ZrNbAlGa3 [R3m] by DFT-r2SCAN => crystallographic density Dx 7.183 g cm⁻³, average nearest-neighbour interatomic distance 2.719 Å, cell parameter a 5.168 Å, c 12.60 Å, mean bond length at the Al site for 6-fold coordination 2.576 Å, mean bond length at the Ga site for 6-fold coordination 2.581 Å